Simulation summary

Crystal, Space group, Functional, Result
tetragonal O2SnZn, #99, SevenNet-l3i5+D3(BJ) (machine-learned potential), cell volume V (Z = 3) 189.0 Å³; volume per atom 15.75 Å³
TiFe, R-3m, PBEsol, cell volume V (hexagonal axes) 74.23 Å³; number of atoms in the cell 6
Bi2Ta6O19, P63/mcm, r2SCAN, cell volume V (54 atoms) 693.9 Å³
tetragonal InNiSc2, #123, PBEsol, cell volume V 73.86 Å³; number of formula units Z 1
orthorhombic Mg2S3Zn, #36, r2SCAN+rVV10, cell volume V (Z = 4) 514.6 Å³; volume per atom 21.44 Å³
α-ThSi2-type lanthanum disilicide, -, PET-OMat-S (machine-learned potential), cell volume V 260.4 Å³; number of atoms in the cell 12
hexagonal AgGaSc, #187, r2SCAN, cell volume V 55.27 Å³; number of atoms in the cell 3
rhombohedral BaF6Os, #166, PBEsol, "cell volume V (hexagonal axes, Z = 3) 350.2 Å³"
CsCl-type CaPd, #221, r2SCAN, cell volume V 43.08 Å³; number of atoms in the cell 2
C6H12N2O8S3Zn, P21, r2SCAN+rVV10, cell volume V (64 atoms) 624.0 Å³
cubic InAs (indium arsenide), #205, PBEsol+D3(BJ), cell volume V (16 atoms) 402.5 Å³
cubic AgBaSrZn, #216, r2SCAN, cell volume V 509.0 Å³; number of atoms in the cell 16